DD-RSH-CAM predicts that Y on Sr's site in SrY2O4 [Pnma] (remark: further charges may be stable) has a photoluminescence linewidth at room temperature for recombination of a valence-band hole with the defect in charge state 0 of 0.70 eV.
r2SCAN meta-GGA gives orthorhombic PtHgMgO4 [Imma] a ⟨q_Bader⟩(Mg) of 1.75 e, a ⟨q_Bader⟩(Hg) of 1.02 e, a ⟨q_Bader⟩(Pt) of 1.56 e and a ⟨q_Bader⟩(O) of -1.08 e.
HSE06 hybrid DFT predicts that Ge on La's site next to N on O's site in hexagonal La2O3 [P-3m1] (remark: the host may rearrange around Ge_La–N_O(-2)) has a trap level Et − Ev (0/−2) of 3.65 eV and a trap depth Ec − Et (0/−2) of 1.66 eV.
r2SCAN+rVV10 gives C14H22CoN4O10 [P-1] an electron effective mass mn* (density of states) of 15 m_0, a NC (300 K) of 1.5e+21 per cm³, a separation between the lowest conduction band and the next one of the same spin of 0.65 eV, an energy separation to the opposite-spin conduction band minimum of 0.66 eV, a hole effective mass mp* of 26 m_0 and a density-of-states mass md* for holes of 9.1 m_0.